DFT results

Q: What does r²SCAN+U give for Br₂Cs₂F₄U (space group Immm)?
A: The energy above hull is 127 meV/atom and the density is 4.57 g/cm³.

Task: estimate the r²SCAN result for InLi₂S₄Y (space group P2/m).
Answer: mean Bader basin volume (Li) 3.9 Å³, mean Bader basin volume (Y) 13.9 Å³, mean Bader basin volume (In) 15.1 Å³ and mean Bader basin volume (S) 30.1 Å³

Task: estimate the r²SCAN+rVV10 result for Ta–La–O glass (20.4 at.% Ta, 11.5 at.% La and 68.2 at.% O) (remark: a learned potential made the glass).
Answer: density 7.18 g/cm³

Q: What does HSE06 give for AuCrS₂ (space group R3̄m)?
A: The calculated least direct gap is 2.64 eV.

Task: estimate the r²SCAN result for B₄O₇Sn (space group Pmn2₁) (remark: without LO-TO splitting).
Answer: top optical phonon 1335 cm⁻¹

Task: estimate the r²SCAN result for Pt2Zn (space group C2/m).
Answer: absorption of a small sphere in water (400 to 700 nm) 13 μm²/μm³ and absorption of a small sphere in water (700 to 1350 nm) 4.6 μm²/μm³

Q: What does r²SCAN give for Mo₃Nb₂Ti (space group Cmmm)?
A: The bulk modulus is 207 GPa.

Task: estimate the r²SCAN result for C₁₉Hf₂₆Mo₄N₁₃Nb₂ (space group P4/mmm).
Answer: density 12.32 g/cm³, energy above competing phases 28 meV/atom, cohesive energy 7.68 eV/atom and states at Fermi level 0.22 per eV per atom

Task: estimate the r²SCAN+rVV10 result for Au2HfTe3 (space group C2/m).
Answer: field gradient Vzz (Hf) -7.67 ×10²¹ V/m², quadrupole coupling size (Hf) 625 MHz and highest NQR line (Hf) 132 MHz

Task: estimate the r²SCAN result for Ge₃InLa₂Pd₄ (space group P4̄m2).
Answer: volume 20 Å³ per atom

Task: estimate the GGA-PBEsol result for BaHBrCl (space group Pm) (remark: without LO-TO splitting).
Answer: top optical phonon 4128 cm⁻¹

Task: estimate the r²SCAN+U result for Ag₂CoCuO₄ (space group P2/m).
Answer: volume 11 Å³ per atom

Task: estimate the r²SCAN+rVV10 result for Se₆TaTl₅ (space group C2/m).
Answer: unscreened plasma energy of free electrons 2.03 eV, least unscreened plasma energy over polarisations 1.68 eV, lowest plasmon 12.48 eV, sunlight absorbed by an opaque piece 60 %, daylight through a 10 nm film 38 % and width of hyperbolic range 0.28 eV

Q: What does MACE-MPA-0 (machine-learned potential) give for PdSiTi (space group P6₃mc) (remark: doubtful: it relaxed to a cell whose proportions differ from the given one's by over 8%)?
A: The lowest optical phonon at the zone centre (negative if imaginary) is 117.1 cm⁻¹.

Task: estimate the r²SCAN result for AgMg₃Zn₈ (space group R3m).
Answer: mean Bader charge (Mg) 1.57 e, mean Bader charge (Ag) -0.43 e and mean Bader charge (Zn) -0.54 e

Task: estimate the r²SCAN result for CuIrZr₄ (space group P4/mmm).
Answer: volume 19 Å³ per atom